formula, symmetry, method, result
NiCo3Si8, No. 65, GFN1-xTB (tight binding), cell volume (24 atoms) 333.4 Å³
Th2ZnN3, No. 71, MACE-MPA-0 (machine-learned potential), cell volume V (12 atoms) 178.9 Å³
MoGeSi, No. 107, PBEsol, cell volume 84.36 Å³; number of formula units Z 2
Cs4Cu5In2HfF24, No. 2, r²SCAN+U, unit cell volume (36 atoms) 596.5 Å³
Nb2V2B3, No. 12, MACE-MPA-0 (machine-learned potential), volume of the conventional unit cell (Z = 2) 171.0 Å³; volume per atom 12.21 Å³
Cu3AsSe4, No. 6, r2SCAN, unit cell volume 173.5 Å³; number of atoms in the cell 8
LuScO3, No. 194, r2SCAN, volume of the conventional unit cell (Z = 2) 132.1 Å³; volume per atom 13.21 Å³
SnSi11, No. 25, PET-OMAD-S (machine-learned potential), volume of the conventional unit cell (Z = 1) 252.2 Å³
Rh3MgIn2, No. 164, r2SCAN, unit cell volume (6 atoms) 95.51 Å³; volume per atom 15.92 Å³
pre-perovskite PbTiO3, -, PBE, volume of the unit cell (40 atoms) 611.5 Å³
Pb7Bi2, No. 162, PET-MAD-S 1.6 (machine-learned potential), unit cell volume (9 atoms) 283.8 Å³
Sc2TiAs3, No. 139, r2SCAN, unit cell volume (12 atoms) 232.7 Å³
rutile TiO2, -, LDA, unit cell volume 60.63 Å³; number of atoms in the cell 6; volume per atom 10.11 Å³
LiMgAs, No. 166, r²SCAN+rVV10, unit cell volume (hexagonal axes) 353.0 Å³; number of formula units Z 6
Ni4Au3, I4/mmm, PBEsol, unit cell volume (14 atoms) 185.7 Å³; volume per atom 13.26 Å³
CuAu-type NiPt, -, SevenNet-l3i5 (machine-learned potential), unit-cell volume (2 atoms) 26.80 Å³
Mn2Co3Zn, No. 164, SevenNet-0 (machine-learned potential), cell volume (12 atoms) 141.1 Å³
Ti2V3Mo4, No. 164, r2SCAN, cell volume V 133.8 Å³; number of formula units Z 1
HfNbC2, No. 166, r2SCAN, cell volume V (hexagonal axes) 141.7 Å³; number of atoms in the cell 12
Fe2CoNi, No. 123, EAM (force field), volume of the conventional unit cell (4 atoms) 45.81 Å³
Al2PSb, No. 115, PBEsol, cell volume 97.79 Å³; number of formula units Z 1
Ba2NiLi, No. 160, r2SCAN, "unit-cell volume (hexagonal axes, 12 atoms) 448.2 Å³"
PtNi3, No. 12, PBEsol, unit cell volume 93.77 Å³; number of atoms in the cell 8
In2AlBAs4, Amm2, LDA, volume of the conventional unit cell (16 atoms) 356.1 Å³; volume per atom 22.26 Å³